compound, space group, method, result
AgTi4, "I4/mmm, no. 139", r2SCAN-L, unit-cell volume (10 atoms) 172.3 Å³; volume per atom 17.23 Å³
ordered CdS0.25Se0.75, "Amm2, no. 38", SCAN+rVV10, unit-cell volume 439.8 Å³; number of atoms in the cell 16; volume per atom 27.49 Å³
Li4AgBr5, "R3m, no. 160", PBEsol, unit cell volume (hexagonal axes) 762.5 Å³; number of formula units Z 3; volume per atom 25.42 Å³
VCr3N, P4/mmm, r2SCAN, unit-cell volume 57.40 Å³; number of atoms in the cell 5; volume per atom 11.48 Å³
BaPdO3, "P6_3mc, no. 186", r2SCAN, unit cell volume (Z = 2) 151.0 Å³
Ba4Y3BiO10, "P1, no. 1", SevenNet-0+D3(BJ) (machine-learned potential), unit cell volume 372.3 Å³; number of atoms in the cell 18; volume per atom 20.68 Å³
BaGd, Pm-3m, SevenNet-0 (machine-learned potential), cell volume V (2 atoms) 91.59 Å³
Fe6CoNi, P-6m2, PBEsol, conventional cell volume 79.46 Å³; number of formula units Z 1
Bi2Si2O7, "P-1, no. 2", r2SCAN, volume of the unit cell (Z = 4) 591.8 Å³; volume per atom 13.45 Å³
La5As4Bi, I4/mmm, revTPSS, conventional cell volume (20 atoms) 611.0 Å³
Sc3Si, "P6_3/mmc, no. 194", PBEsol, cell volume V 153.5 Å³; number of atoms in the cell 8; volume per atom 19.19 Å³
schmitterite (UTeO5), Pbcm, r2SCAN+D4, unit cell volume (28 atoms) 421.7 Å³
La2Ni2Al, "Immm, no. 71", SevenNet-l3i5 (machine-learned potential), cell volume 210.7 Å³; number of atoms in the cell 10
WC-type tantalum mononitride, -, PBE, unit cell volume (2 atoms) 21.64 Å³; volume per atom 10.82 Å³
Y2Fe2In, P2/m, LDA, unit cell volume 96.62 Å³; number of formula units Z 1
Gd2ZnTiO6, "P2_1/c, no. 14", r2SCAN+U, unit cell volume (Z = 2) 233.2 Å³; volume per atom 11.66 Å³
YCoAl5, P4/mmm, PBEsol, unit cell volume (7 atoms) 117.9 Å³; volume per atom 16.85 Å³
BeSO4 (beryllium sulphate), "C222_1, no. 20", PBE, unit cell volume (24 atoms) 290.6 Å³
SnSiGeO6, P1, rigid-ion Morse (force field), unit cell volume 146.0 Å³; number of formula units Z 1
TiSiO4 (titanium orthosilicate), "P-3m1, no. 164", PBEsol, conventional cell volume (Z = 2) 245.2 Å³; volume per atom 20.44 Å³
Pt2Cu7, Fmmm, r2SCAN, unit-cell volume (Z = 4) 446.0 Å³
TiGe2SiO8, "Cmmm, no. 65", rigid-ion Morse (force field), cell volume V (24 atoms) 225.5 Å³
YGa2Sb, "P4/mmm, no. 123", PBEsol, conventional cell volume (Z = 1) 84.87 Å³
LaPdGaAl, "R3m, no. 160", PBEsol, volume of the unit cell (hexagonal axes) 253.0 Å³; number of formula units Z 3